Calculated properties

We ran DFT-r2SCAN on La2Y2Rh3 (space group I2_13, no. 199) and found that its DOS(EF) is 0.55 per eV per atom.
When Hf5CuSb3 (space group P63/mcm) is calculated with DFT-r2SCAN, the DOS(EF) is 0.42 per eV per atom.
When ScCo4Ga8 (space group I4/mmm) is calculated with DFT-r2SCAN, the DOS(EF) is 0.59 per eV per atom.
We ran r²SCAN+U on AlCrGeO6 (space group P4_2nm, no. 102) and found that its DOS(EF) is 0.082 per eV per atom.
When Y2Pd5Ga3 (space group Cmc2_1, no. 36) is calculated with DFT-r2SCAN, the DOS(EF) is 0.40 per eV per atom.
We ran DFT-r2SCAN on Ti3RhN (space group Cmcm, no. 63) and found that its DOS(EF) is 0.40 per eV per atom.
We ran DFT-r2SCAN on Ba2Mg2SnSi (space group P4mm, no. 99) and found that its DOS(EF) is 0.087 per eV per atom.
When Ca2MgRh3 (space group P6_3/mmc, no. 194) is calculated with DFT-r2SCAN, the DOS(EF) is 0.51 per eV per atom.
We ran DFT-r2SCAN on Zr4Nb2C3S3 (space group C2/c) and found that its DOS(EF) is 0.37 per eV per atom.
We ran r²SCAN+rVV10 on La4SnSeS2 (space group P2/m, no. 10) and found that its DOS(EF) is 0.40 per eV per atom.
We ran DFT-r2SCAN on Y2CoNiSi4 (space group Amm2, no. 38) and found that its DOS(EF) is 0.39 per eV per atom.
We ran DFT-r2SCAN on ScAu5 (space group P-62m, no. 189) and found that its DOS(EF) is 0.54 per eV per atom.
When Zr2CN (space group C2/c) is calculated with DFT-r2SCAN, the DOS(EF) is 0.22 per eV per atom.
When La8InGa2 (space group Immm, no. 71) is calculated with DFT-r2SCAN, the DOS(EF) is 0.97 per eV per atom.
When Ac2Mg6Si3 (space group P-62m, no. 189) is calculated with DFT-r2SCAN, the DOS(EF) is 0.12 per eV per atom.
When Mg2Ni2Zn (space group Immm) is calculated with DFT-r2SCAN, the DOS(EF) is 0.43 per eV per atom.